DFT results

Within PET-OMAD-S+D3(BJ) (machine-learned potential), Ga$_2$TeSe (space group P$\bar{3}$m1) is found to have a cell volume of 406.5 Å³, a number of formula units Z of 4 and a volume per atom of 25.41 Å³.

LiP$_3$O$_8$ (space group C2/m) was studied in TPSS, where its unit cell volume equals 289.8 Å³ and its number of formula units Z equals 2.

PtCr$_3$Zr$_8$ (space group C222) was studied in GGA-PBEsol, where its unit-cell volume equals 456.8 Å³, its number of formula units Z equals 2 and its volume per atom equals 19.04 Å³.

B$_2$ClBr$_5$ (space group Pm) was studied in HSE06+D3, where its cell volume equals 271.0 Å³ and its number of formula units Z equals 1.

SiS (space group Cmc21) was studied in vdW-DF3-opt2, where its unit-cell volume (8 atoms) equals 175.4 Å³.

AgGaS$_2$ (silver thiogallate) (space group Amm2) was studied in SevenNet-l3i5 (machine-learned potential), where its unit cell volume (Z = 8) equals 728.0 Å³.

Within r²SCAN, MgCa$_2$P$_2$ (space group Ibam) is found to have a unit-cell volume (20 atoms) of 472.8 Å³.

Ba$_4$GeP (space group P4/mmm) was studied in r²SCAN, where its volume of the unit cell equals 242.1 Å³ and its number of atoms in the cell equals 6.

Within r²SCAN+U, Mn2AlO2F3 (space group Cm) is found to have a unit-cell volume (Z = 16) of 1517 Å³.

Within DFT-LDA, GaIn$_2$P$_2$Sb (space group P3m1) is found to have a volume of the conventional unit cell of 154.9 Å³ and a number of atoms in the cell of 6.

Within r²SCAN, Zr3GeO8 (space group I-42m) is found to have a unit-cell volume of 264.0 Å³ and a number of formula units Z of 2.

Hf$_4$InS$_7$ (space group R$\bar{3}$m) was studied in r²SCAN, where its unit cell volume (hexagonal axes) equals 811.4 Å³ and its number of formula units Z equals 3.

Within GGA-PBEsol, SnZnCs$_2$I$_6$ (space group P4/m) is found to have a volume of the conventional unit cell of 407.2 Å³, a number of formula units Z of 1 and a volume per atom of 40.72 Å³.

Within r²SCAN+rVV10, PdWV$_6$ (space group Fmmm) is found to have a unit cell volume (Z = 4) of 433.7 Å³ and a volume per atom of 13.55 Å³.

AgLi$_3$Br$_3$I (space group Cm) was studied in r²SCAN, where its unit-cell volume (Z = 2) equals 447.0 Å³ and its volume per atom equals 27.94 Å³.

Within r²SCAN, In$_3$Zr$_5$ (space group Fmmm) is found to have a volume of the unit cell of 714.4 Å³ and a number of atoms in the cell of 32.

Rh$_3$Ni$_2$Th (space group P6/mmm) was studied in r²SCAN, where its conventional cell volume equals 94.44 Å³ and its number of atoms in the cell equals 6.

Within r²SCAN+rVV10, NbIBr3 (space group Immm) is found to have a cell volume of 621.2 Å³, a number of atoms in the cell of 20 and a volume per atom of 31.06 Å³.

Within GGA-PBEsol, SnSe$_2$ (tin diselenide) (space group Fdd2) is found to have a volume of the conventional unit cell of 726.4 Å³ and a number of formula units Z of 8.

Within PBE+D3(BJ), ReSnS$_2$Se$_2$ (space group P3m1) is found to have a unit cell volume (12 atoms) of 248.5 Å³.

Within DFT-LDA, GaAlBAs3 (space group Cm) is found to have a unit cell volume (Z = 4) of 471.7 Å³ and a volume per atom of 19.65 Å³.

Within r²SCAN, YGdF$_6$ (space group P2$_1$/m) is found to have a unit cell volume (16 atoms) of 196.2 Å³.

Within r²SCAN+SOC, Ta3TiV2C6 (space group P4mm) is found to have a unit cell volume of 123.8 Å³ and a number of atoms in the cell of 12.

Within HSE06+D3, Bi$_2$PbSe$_4$ (space group R$\bar{3}$m) is found to have a unit cell volume (hexagonal axes, 21 atoms) of 577.1 Å³.

Within r²SCAN, Zr$_2$NS (space group P6$_3$/mmc) is found to have a unit cell volume (Z = 2) of 119.9 Å³ and a volume per atom of 14.99 Å³.

α-tin monosulfide (space group Pnma) was studied in rVV10, where its cell volume V (8 atoms) equals 207.2 Å³ and its volume per atom equals 25.90 Å³.

Ag$_2$ICl (space group R$\bar{3}$m) was studied in r²SCAN+rVV10, where its volume of the unit cell (hexagonal axes) equals 291.2 Å³, its number of formula units Z equals 3 and its volume per atom equals 24.27 Å³.

Within r²SCAN+rVV10, GdHBrCl (space group P$\bar{3}$m1) is found to have a cell volume V (Z = 2) of 170.2 Å³ and a volume per atom of 21.28 Å³.

Within r²SCAN, In$_2$WTi$_3$ (space group P4/mmm) is found to have a unit-cell volume (Z = 1) of 107.7 Å³.

Within non-SCC DFTB (tight binding), SiO$_2$ (silica) (space group P6$_2$22) is found to have a unit-cell volume (9 atoms) of 117.2 Å³ and a volume per atom of 13.02 Å³.

PdBa$_3$As$_2$ (space group Pnma) was studied in r²SCAN+rVV10, where its unit cell volume equals 750.5 Å³, its number of atoms in the cell equals 24 and its volume per atom equals 31.27 Å³.

Cu$_3$KS$_2$ (space group R$\bar{3}$m) was studied in r²SCAN+rVV10, where its cell volume (hexagonal axes, 18 atoms) equals 426.1 Å³.